Computed values

r²SCAN gives Pt4LaCa3 [P4/mmm, No. 123] a states at Fermi level with spin-orbit coupling of 0.31 per eV per atom and a cohesive energy with spin-orbit coupling of 4.79 eV/atom. HSE06+BSE gives Nb2Ag2MgBaO8 [P-3, No. 147] (at the lattice parameters of BaMgAg2As2O8) a binding energy of the lowest direct exciton of 0.677 eV and a refractive index at 589 nm with excitons of 2.155. r2SCAN+rVV10 with HSE06 band edges predicts that the orthorhombic Cu2SnTe3(010)/cubic Mg3P2(110) contact (remark: this method failed a lab check: a barrier's change between two metals on one substrate) has an electron barrier of 0.92 eV and a hole barrier of 1.31 eV. r²SCAN gives the Cu 2p level in Cu15Si4 [I-43d, No. 220] (reference: copper, in space group 225) a binding energy from the Fermi level of 933.34 eV, a binding energy shift of 0.64 eV, an initial state part of the shift of 0.55 eV and a screening part of the shift of 0.09 eV. r²SCAN gives Au3Ra4 [C2/m, No. 12] an energy of formation of -0.62 eV per atom. HSE gives Ta2CSn [R-3m] (remark: without LO-TO splitting) a top optical phonon of 701 cm⁻¹. SevenNet-0 (machine-learned potential) predicts that Ag2ScLaF8 [I4/mmm, No. 139] has a bulk modulus of 64 GPa. r2SCAN+rVV10 gives TmNdH2Br4 [P-6m2, No. 187] an electron density of states mass of 6.7 m_e, an effective density of conduction states at 300 K of 4.3e+20 per cm³, a distance to the next conduction band of 0.00 eV, a hole mass of 2.9 m_e, a hole density of states mass of 3.8 m_e and an effective density of valence states at 300 K of 1.9e+20 per cm³. r²SCAN gives Sr4Hf3SnO12 [P-1] a shear modulus of 94.0 GPa, a Young's modulus of 237 GPa, a Poisson ratio of 0.26, a density of 7.33 g/cm³, a hydrostatic bulk modulus of 167 GPa and a universal anisotropy index of 0.02. r²SCAN predicts that Al2GaLa2 [C2/m, No. 12] has an interband ε2 (3 eV) of 12 and an interband ε2 (5 eV) of 8.8. r²SCAN predicts that FrCaCO3F [P-62m, No. 189] has a hole mass (in the ab plane) of 6.3 m_e and a hole mass (along c) of 14 m_e. r²SCAN gives the (001) surface of ErOsIr [Imma] a work function of 4.10 eV.